r²SCAN run on orthorhombic BC₁₄NSi₁₆ (Pmm2, no. 25), (010) slab (remark: may be polar) finished: specific surface energy = 2.8 J/m^2